Within HSE06, Sn3NO4F3 (space group R3) (remark: doubtful: it includes the strain energy of another functional's geometry) is found to have a formation energy per atom of -1.28 eV per atom. Within r2SCAN, Cu3Ag2Zn4 (space group C2/m) is found to have an electric field gradient V_zz at Ag of 2.49 ×10²¹ V/m² and an asymmetry parameter η of the Ag EFG tensor of 0.49.